monoclinic S3Ta
functional: r2SCAN+rVV10
intensity reflection coefficient at 450 nm: 34 %
intensity reflection coefficient at 550 nm: 34 %
intensity reflection coefficient at 633 nm: 30 %
intensity reflection coefficient at 650 nm: 29 %

rutile GeO2 [P42/mnm], H_i–Va_Ge pair
functional: HSE06 hybrid DFT
remark: the host may rearrange around v_Ge–H_i(+1); v_Ge–H_i can rearrange into a lower defect; another spin is within 0.1 eV
net spin moment at charge +1: 0 μB

ordered Ga0.5Al0.5P0.5Sb0.5 [Pmc21]
functional: GGA-PBEsol
remark: doubtful: the gap is so narrow that the bands may be inverted
electron effective mass m*: 0.12 m₀

ordered CsCeTe0.5S1.5 [P3m1]
functional: HSE06 hybrid DFT
calculated min. direct gap: 2.59 eV

Rh3Y4Zn [Pmmm], (011) surface, top layer YZn, then YRh
functional: r2SCAN meta-GGA
E_vac − EF: 3.2 eV

SbSe2 [Cmc21]
functional: r2SCAN+rVV10
formation energy per atom: -0.2 eV per atom

AcFeO3 [Imma]
functional: r2SCAN meta-GGA
Néel point: 712 K
MFA critical temperature Tc: 960 K
Weiss constant θ: -877 K
magnon bandwidth W: 110 meV
largest spin-wave velocity: 40 km/s

CsHO7S2 [P-1]
functional: r2SCAN meta-GGA
Froehlich coupling parameter of the electron polaron: 4.51
e⁻ polaron binding energy: 170 meV
polaron-renormalized electron effective mass: 1.8 m₀
αh: 21.8
mean longitudinal optical phonon energy: 35 meV